Calculated properties

Task: estimate the r²SCAN result for GdGaAl (space group P-6m2).
Answer: elongation of the equilibrium shape 1, flatness of the equilibrium shape 1.13, mean surface energy of the equilibrium shape 1.221 J/m², formation energy of a 5 nm particle -0.414 eV per atom and sphericity of the equilibrium shape 0.93

Task: estimate the r2SCAN+rVV10 result for CuGeAsTe (space group R3m) (remark: with most of the surface rearranged).
Answer: elongation of the equilibrium shape 1.27, flatness of the equilibrium shape 1, share of the equilibrium shape on its main form of face 60 %, mean surface energy of the equilibrium shape 0.50 J/m², formation energy of a 5 nm particle 0.060 eV per atom and sphericity of the equilibrium shape 0.91